Calculated properties

According to DFT (r2SCAN), CuNb3O8 (P2_1/c) (temp. 300 K) has a phonon frequency below which 50% of the heat is carried of 53 cm-1 and a phonon frequency below which 90% of the heat is carried of 200 cm-1.

According to r2SCAN with HSE06 band edges, an Al substitutional on Si in Ba2ZnSi2O7 (C2/c) (remark: further charges may be stable) has a PL band width W(300 K) for electron capture by the 0 state of 0.66 eV.

At the DFT (r2SCAN) level, Fe3Ir (P6_3/mmc) shows an iron 3d occupation number per atom of 6.6, a Fe 3d-band center vs. EF (occupied states) of -3.13 eV, an iridium 5d occupation number per atom of 8.1 and an Ir 5d-band center vs. EF (occupied states) of -3.63 eV.

At the DFT (r2SCAN) level, CaTiN2 (Pmmn) (temp. 600 K) shows a median mean free path of heat-carrying phonons of 2.8 nm, a median phonon group velocity (heat-carrying modes) of 3.8 km s⁻¹ and a median lifetime of heat-carrying phonons of 0.84 ps.

According to hybrid DFT (HSE06), CuZn2GaTe4 (I-42m) (-0.8% biaxial strain in the (100) plane) has a wavenumber of the lowest-lying optical phonon at the Brillouin zone centre (negative if imaginary) of 56.92 cm-1.

At the r2SCAN+rVV10 level, amorphous Ta87Ba13 oxide (remark: a learned potential made the glass) shows a ρ of 7.471 g/cm3, a Young's modulus of 90.850 GPa, a ⟨CN_cation⟩ of 6.094, a mean bond length of 2.117 Å and a ΔEf of -3.094 eV/atom.

According to PET-OMat-S (machine-learned potential), Ba3Sr3P3ICl2 (Cm) (-3.6% (001) biaxial strain, out-of-plane dimension fixed) (remark: without LO-TO splitting) has a maximum zone-center phonon frequency (no LO-TO splitting) of 261 cm-1.

At the r2SCAN+rVV10 level, Zn3InAlSe6 (R3) shows a hole eff. mass (ab plane) of 2.6 m₀ and a hole effective mass along c of 0.30 m₀.